{"compound": "triclinic C20H22Cl2CuN2O2", "space_group": "P-1", "method": "r2SCAN+rVV10", "per-atom electron population of the occupied C(2p) states": 2.7, "C 2p-band center vs. VBM (occupied states) [eV]": -5.53, "per-atom electron population of the occupied O(2p) states": 4.7, "O 2p-band center vs. VBM (occupied states) [eV]": -4.19, "per-atom electron population of the occupied Cl(3p) states": 5.1, "Cl 3p-band center vs. VBM (occupied states) [eV]": -4.23}
{"compound": "cubic Ba2PaVO6", "space_group": "Fm-3m", "method": "r2SCAN meta-GGA", "per-atom electron population of the occupied Ba(5p) states": 5.9, "Ba 5p-band center vs. VBM (occupied states) [eV]": -13.02, "per-atom electron population of the occupied Pa(6d) states": 1.7, "Pa 6d-band center vs. VBM (occupied states) [eV]": -4.88, "per-atom electron population of the occupied Pa(5f) states": 1.6, "Pa 5f-band center vs. VBM (occupied states) [eV]": -3.81}
{"compound": "orthorhombic CaPd4Zn2", "space_group": "Fmmm", "method": "r2SCAN meta-GGA", "per-atom electron population of the occupied Pd(4d) states": 9.6, "centre of gravity of the occupied Pd 4d states with respect to the Fermi energy [eV]": -2.68, "per-atom electron population of the occupied Zn(3d) states": 10, "centre of gravity of the occupied Zn 3d states with respect to the Fermi energy [eV]": -7.27}
{"compound": "orthorhombic LiAcZr2N4", "space_group": "Cmcm", "method": "r2SCAN meta-GGA", "per-atom electron population of the occupied Ac(6d) states": 1.4, "Ac 6d-band center vs. VBM (occupied states) [eV]": -2.49, "per-atom electron population of the occupied Ac(5f) states": 0.5, "Ac 5f-band center vs. VBM (occupied states) [eV]": -1.93, "per-atom electron population of the occupied Zr(4d) states": 2.1, "Zr 4d-band center vs. VBM (occupied states) [eV]": -2.78}